DFT results

ordered Mg0.25Cd0.75Te (space group I-42m, #121) by PET-OMAD-S (machine-learned potential) -> lowest zone-center optical phonon frequency (negative if imaginary) 35.07 cm^-1, mean coefficient of linear thermal expansion at room temperature 5.685 ppm/°C, thermodynamic Grüneisen parameter γ_th at room temperature 0.554, isobaric heat capacity C_p at room temperature 48.42 J/(mol K), entropy at 298.15 K 91.76 J/(mol K)